First-principles data

Mg4Ti5N9 (space group C2/m, #12) | r2SCAN meta-GGA | bulk modulus: 228 GPa
Sr2LaSi4 (space group Immm, #71) | r2SCAN meta-GGA | bulk modulus: 58 GPa
TiNi3 (space group P63/mmc) | r2SCAN meta-GGA | bulk modulus: 214 GPa
Co8Rh (space group I4/mmm, #139) | r2SCAN meta-GGA | bulk modulus: 210 GPa
TlIn3 (space group P4/mmm, #123) | r2SCAN meta-GGA | bulk modulus: 37 GPa
Sc3TiN4 (space group Cmmm) | r2SCAN meta-GGA | bulk modulus: 234 GPa
Nd2Ni2Cd (space group P4/mbm) | r2SCAN meta-GGA | bulk modulus: 73 GPa
Ag6AuZn5 (space group Immm) | r2SCAN meta-GGA | bulk modulus: 110 GPa
Ca2Rh4Ge3Sb (space group P-4m2) | r2SCAN meta-GGA | bulk modulus: 123 GPa
TiFeNiAl (space group F-43m) | GGA-PBEsol | bulk modulus: 187 GPa
YMg2SnN (space group P4/mmm, #123) | r2SCAN meta-GGA | bulk modulus: 89 GPa
Sc4Pd2CuAg (space group R-3m) | r2SCAN meta-GGA | bulk modulus: 107 GPa
Y2Ni3CuSi4 (space group P-4m2, #115) | r2SCAN meta-GGA | bulk modulus: 145 GPa
In3As5O12 (space group I-43m, #217) | r2SCAN meta-GGA | bulk modulus: 79 GPa
TiPt9In2 (space group P4/mmm) | r2SCAN meta-GGA | bulk modulus: 229 GPa
BaAg2VSe3S (space group P1, #1) | r2SCAN+rVV10 | bulk modulus: 41 GPa
Y2GeCl2 (space group P-3m1, #164) | r2SCAN+rVV10 | bulk modulus: 32 GPa
TiIr2Zn (space group Fm-3m, #225) | r2SCAN meta-GGA | bulk modulus: 250 GPa
TiTaWGa (space group F-43m, #216) | HSE06 hybrid DFT | bulk modulus: 197 GPa
RbKMnF6 (space group F-43m, #216) | r2SCAN+U | bulk modulus: 22 GPa
Mg2V3O8 (space group P63mc, #186) | r2SCAN+U | bulk modulus: 152 GPa
RbKBaCu (space group P-3m1, #164) | r2SCAN meta-GGA | bulk modulus: 7 GPa
CrS2 (space group Fd-3m, #227) | r2SCAN meta-GGA | bulk modulus: 49 GPa
Fe3GeAl2 (space group P4/mmm, #123) | PET-OMat-S (machine-learned potential) | bulk modulus: 167 GPa